Computed values

Ta2V4FeIr (Pm)
functional: HSE06
calculated electronic band gap: 0.00 eV

FrKI2 (R-3m, no. 166)
functional: HSE06
calculated electronic band gap: 4.56 eV

K2GeSi (P23)
functional: r²SCAN
calculated electronic band gap: 1.33 eV

La3ScSb4 (P2/c, no. 13)
functional: HSE06
calculated electronic band gap: 0.00 eV

C18H15ClN4O2 (P-1, no. 2)
functional: HSE06
calculated electronic band gap: 2.17 eV

GaVI2Br (Pnma)
functional: HSE06
calculated electronic band gap: 2.48 eV

Ge3Si6C5 (R3m, no. 160), at 1 GPa
functional: GFN1-xTB (tight binding)
remark: doubtful: it relaxed to a cell whose proportions differ from the given one's by over 8%
calculated electronic band gap: 0.00 eV

Zn2SeTe (R3m, no. 160)
functional: rVV10
remark: doubtful: the gap is so narrow that the bands may be crossed or inverted
calculated electronic band gap: 0.13 eV
measured: ZnSe0.5Te0.5 (alloy, F-43m): band gap = 2.12 eV

Na4K2I5Cl (C2/m), +3.6% shear strain between [010] and [001]
functional: DSH
remark: doubtful: the differences between the cells may be largely numerical noise or rounding
calculated electronic band gap: 5.89 eV

Hf5Ru4Zn (P4/mmm, no. 123)
functional: r²SCAN
calculated electronic band gap: 0.00 eV

SrGaAsO (P63mc)
functional: r2SCANh
calculated electronic band gap: 2.30 eV

Sr2AgGaF8 (C2/m)
functional: HSE06
calculated electronic band gap: 4.71 eV